Calculated properties

[r²SCAN] filled skutterudite CeOs4P12: electron DOS effective mass = 12 m₀, 300 K effective density of conduction-band states N_C = 1.1e+21 cm^-3, energy distance to the next-lowest conduction band with the same spin orientation = 0.00 eV, hole effective mass m_p* = 0.32 m₀, density-of-states mass m_d* for holes = 0.30 m₀, 300 K effective density of valence-band states N_V = 4.1e+18 cm^-3
[r2SCAN+rVV10] FrRbNaSb (P-3m1, trigonal): electron DOS effective mass = 0.15 m₀, 300 K effective density of conduction-band states N_C = 1.4e+18 cm^-3, energy separation to the next conduction band = 1.76 eV, hole effective mass m_p* = 3.2 m₀, density-of-states mass m_d* for holes = 7.3 m₀, 300 K effective density of valence-band states N_V = 4.9e+20 cm^-3
[r2SCAN+rVV10] LiCu2TaSe4 (P-42m, tetragonal): electron DOS effective mass = 1.6 m₀, 300 K effective density of conduction-band states N_C = 5.1e+19 cm^-3, energy separation to the next conduction band = 0.72 eV, hole effective mass m_p* = 0.81 m₀, density-of-states mass m_d* for holes = 2.1 m₀, 300 K effective density of valence-band states N_V = 7.8e+19 cm^-3
[r2SCAN+rVV10] Pr2H2I3Br (P3m1, trigonal): electron DOS effective mass = 4.5 m₀, 300 K effective density of conduction-band states N_C = 2.4e+20 cm^-3, energy separation to the next conduction band = 0.20 eV, hole effective mass m_p* = 1.6 m₀, density-of-states mass m_d* for holes = 2.3 m₀, 300 K effective density of valence-band states N_V = 8.9e+19 cm^-3